Task: estimate the r2SCAN meta-GGA result for Ca2Pd4AuGa3 [P-4m2].
Answer: interband part of Im ε(ω) at a photon energy of 0.5 eV 77, interband part of Im ε(ω) at a photon energy of 0.75 eV 55, interband part of Im ε(ω) at a photon energy of 1 eV 37, interband part of Im ε(ω) at a photon energy of 1.25 eV 31, interband part of Im ε(ω) at a photon energy of 1.5 eV 21 and interband part of Im ε(ω) at a photon energy of 2 eV 13

Task: estimate the r2SCAN meta-GGA result for amorphous Fe78P12Ta10 (remark: a learned potential made the glass).
Answer: material density 8.69 g/cc